Within r2SCAN+rVV10, the Fd-3m Si (110)/Fm-3m K2O (110) interface, coincidence cell 3 is found to have a separation work of 1.85 J m-2, a d_min (film–substrate) of 1.66 Å and an interface dipole (ID) of 4.71 eV.

An oxygen vacancy (V_O) in orthorhombic BaNb2O4 (Pbcm) (Wyckoff position 4d (0.48, 0.65, 0.25)) was studied in DD-RSH-CAM, where its (0/-) thermodynamic transition level above the valence band edge equals 1.20 eV and its (0/-) thermodynamic transition level below the conduction band edge equals 0.36 eV.

Rb2TeS2F4 (C2/m) was studied in r2SCAN+D4, where its calculated energy band gap equals 1.89 eV.

Within r2SCAN, cubic LiMg2Tl (Fm-3m) is found to have a bulk elastic modulus of 39 GPa.

tetragonal LaNb2Ge2 (I4/mmm) was studied in r2SCAN, where its La 5d orbital occupancy per atom equals 2.1, its barycentre of the filled part of the La 5d band referenced to the Fermi energy equals -2.55 eV, its La 4f orbital occupancy per atom equals 0.2, its barycentre of the filled part of the La 4f band referenced to the Fermi energy equals -1.74 eV, its Nb 4d orbital occupancy per atom equals 4.3 and its barycentre of the filled part of the Nb 4d band referenced to the Fermi energy equals -1.90 eV.

tetragonal VZrCrRu (P4mm) (constrained to the TaZrCrRu lattice) was studied in r2SCAN (remark: doubtful), where its mean nearest-neighbour distance equals 2.715 Å and its ⟨dNN⟩ (V site, 8-fold coordination) equals 2.674 Å.

tetragonal ScHfRh2 (P4/mmm) was studied in r2SCAN, where its Fermi-level DOS including spin-orbit effects equals 0.66 per eV per atom and its cohesive energy with SOC equals 6.13 eV/atom.

A lithium dopant on a zinc site (Li_Zn) in tetragonal BeZnSn2As4 (I-4) (optimal growth conditions for forming the defect) was studied in r2SCAN with HSE06 band edges, where its formation energy ΔEf with the Fermi level at the center of the bandgap equals 0.24 eV.

monoclinic NpO3F2 (C2/m) was studied in r2SCAN+rVV10, where its nearest-neighbour spacing d(O–O) equals 1.34 Å, its Np–O nearest-neighbor distance equals 1.74 Å and its Np–F nearest-neighbor distance equals 2.06 Å.

Within r2SCAN, hexagonal Hf6NbSn2 (P-62m) is found to have a formation energy from the elements of -0.20 eV/atom.

Within r2SCAN+rVV10, monoclinic MgZnSe2 (Cm) is found to have a vibrational contribution to the free energy at 50 K of 32 meV/atom, a vibrational contribution to the free energy at 100 K of 27 meV/atom, a vibrational contribution to the free energy at 200 K of 8 meV/atom, a vibrational contribution to the free energy at 298 K of -23 meV/atom, a vibrational contribution to the free energy at 600 K of -159 meV/atom and a vibrational contribution to the free energy at 1000 K of -398 meV/atom.

Within r2SCAN, triclinic Pd2Al13 (P-1) is found to have an elastic stiffness constant C45 of -5.8 GPa, an elastic stiffness constant C46 of -4.7 GPa and an elastic stiffness constant C56 of 2.4 GPa.

Within r2SCAN, Rb2Ce(BO3)2 (R-3m) is found to have a formation energy relative to the convex hull of 19 meV/atom, an atomization energy per atom of 5.94 eV/atom and a density ρ of 4.30 g/cc.

amorphous C33H8Si59 (mass density 2.323 g cm⁻³) was studied in r2SCAN with HSE06's shift (remark: a learned potential made the glass; this method failed a lab check: refractive index), where its real part of the refractive index at 633 nm equals 3.097.

BaSeF (C2/m) was studied in r2SCAN+rVV10, where its mean Ba on-site force constant equals 93 N/m, its mean Se on-site force constant equals 100 N/m and its mean F on-site force constant equals 56 N/m.

Within r2SCAN, rhombohedral K4IO6 (R-3c) is found to have an average Bader volume per K atom of 20.2 Å³, an average Bader volume per I atom of 8.3 Å³ and an average Bader volume per O atom of 17.1 Å³.

tetragonal HfZrPd4Zn2 (P4/mmm) was studied in r2SCAN, where its absorption cross section per unit volume of a small sphere in water from 400 to 700 nm equals 20 μm²/μm³ and its absorption cross section per unit volume of a small sphere in water from 700 to 1350 nm equals 7.5 μm²/μm³.

tetragonal YBiCu2O2S2 (P4mm) was studied in r2SCAN, where its O quadrupolar coupling magnitude equals 2.70 MHz and its highest ν_NQR(O) equals 0.772 MHz.

Ca2Cu4Se3S (Cm) was studied in PET-MAD-S 1.6 (machine-learned potential), where its vt (polycrystal) equals 2.334 km/s and its Debye temperature from elastic constants equals 291.7 K.

Within r2SCAN, substitutional Sn on the Ga site at the Pt(110)/β-Ga2O3(100) interface (0.94×10¹⁴ cm⁻²) (remark: an idealized interface; this method failed its lab check on Si and Ge) is found to have a change in electron barrier height upon doping of -0.09 eV.

trigonal Ca2RuZn6 (P-3m1) was studied in SG4, where its calculated energy band gap equals 0.00 eV.

Within r2SCAN, cubic CaPd4Sn12 (Im-3) is found to have an asymmetry parameter of the electric field gradient at Sn of 0.98.

K4CdPd3O8 (C2/m) was studied in r2SCAN, where its O 2p orbital occupancy per atom equals 5.0 and its VBM-referenced center of mass of the occupied O 2p partial DOS equals -3.26 eV.

orthorhombic SnSbO4 (Cmmm) (300 K) was studied in r2SCAN, where its median vg (heat carriers) equals 3.2 km/s.